Computed values

* mercury(II) fluoride (Fm3̄m, no. 225): vdW-DF2 formation enthalpy -1.49 eV/atom [measured: formation enthalpy -422.58 kJ/mol (298 K)]
* BaAuPuTe₃ (Cmcm, no. 63): r2SCAN+rVV10 formation enthalpy -1.35 eV/atom
* Ti₅Pt (Cmmm, no. 65): DFT (r2SCAN) formation enthalpy -0.37 eV/atom
* Y4Zr3O12 (P-1): r2SCAN+rVV10 formation enthalpy -3.90 eV/atom
* RbPuF₅ (P1̄, no. 2): r2SCAN+U formation enthalpy -3.69 eV/atom
* Cs₆OS₂ (P2₁/c, no. 14): r2SCAN+rVV10 formation enthalpy -1.25 eV/atom
* IrCuSn₂ (P3̄m1, no. 164): DFT (r2SCAN) formation enthalpy -0.15 eV/atom
* SrIrP (P213): DFT (r2SCAN) formation enthalpy -1.13 eV/atom